| compound | symmetry | functional | unit cell volume (16 atoms) [Å³] |
|---|---|---|---|
| Li2RaPbSe4 | I-42m | HSE06 | 459.9 |